Ba$_9$Ge$_3$N$_2$ [P-3m1] / r2SCAN / calculated density 5.17 g/cc
Zr$_2$GeO$_6$ [P2$_1$/c] / r2SCAN / calculated density 5.95 g/cc / energy relative to competing phases 36 meV atom⁻¹ / cohesive energy 6.67 eV per atom
amorphous Ti$_{0.35}$Te$_{0.65}$O$_2$ / r²SCAN+rVV10 (remark: a learned potential made the glass) / mass density (ρ) 5.00 g/cc
amorphous As$_{21}$Sb$_{40}$Se$_{30}$Si$_9$ / r²SCAN+rVV10 (remark: a learned potential made the glass) / mass density (ρ) 5.064 g/cc / Young modulus 25.7 GPa / average coordination number 2.87 / average bond length 2.618 Å / formation energy E$_f$ -0.0594 eV per atom
Fe$_3$Ga$_2$ [R-3m] / r2SCAN / calculated density 8.05 g/cc / cohesive energy 4.00 eV per atom / total density of states (TDOS) at E$_F$ 0.605 per eV per atom
amorphous Ge$_{18}$Sb$_{52}$Se$_{10}$Te$_{20}$ / r²SCAN+rVV10 (remark: a learned potential made the glass) / mass density (ρ) 5.821 g/cc / Young modulus 31.140 GPa / average coordination number 2.973 / average bond length 2.768 Å / formation energy E$_f$ 0.049 eV per atom
LiReO4 [P42/mnm] / r2SCAN / calculated density 2.75 g/cc / energy relative to competing phases 22 meV atom⁻¹ / cohesive energy 5.39 eV per atom; vs measured: LiReO4 (P-1): density 4.81 g/cm³
Cs2Sb3As3Te [P21/c] / r²SCAN+rVV10 / calculated density 4.56 g/cc / energy relative to competing phases 100 meV atom⁻¹ / cohesive energy 2.75 eV per atom